Calculations on Hf6SnBi2 (space group P-62m) (P-62m site ordering, fraction of unlike pairs = 50%) with HSE yield a density of states within about 0.4 eV of the Fermi level of 0.374 states/eV per atom.